First-principles data

crystal	symmetry	system	method	remark	result
CoIn2O4	Fd-3m	-	r²SCAN+U	-	modulus of rigidity (G) 60.8 GPa; Young's modulus of elasticity 162 GPa; transverse contraction ratio 0.33; ρ_calc 6.53 g/cm^3; bulk modulus 157 GPa; universal anisotropy index A^U 0.29
FrVTe2	C2/c	-	r²SCAN+rVV10	-	E_form -0.8 eV atom⁻¹
antiperovskite Sr3SnO	Pm-3m, #221	Sr_i, optimal growth conditions for forming the defect	r²SCAN+rVV10 with HSE06 band edges	further charges may be stable	defect formation energy at the valence band maximum (q = +2) 4.63 eV; defect formation energy at the valence band maximum (q = +1) 4.79 eV; defect formation energy at the valence band maximum (q = 0) 4.95 eV
UBC	Cmcm	+1.6% biaxial strain in the (001) plane	DFT (PBEsol)	-	DOS near E_F (about ±0.2 eV) 1.185 states/eV per atom; total energy per atom referenced to zero strain 8.752 meV/atom; direction-averaged in-plane stress σ_ip (positive for tension) 7.243 GPa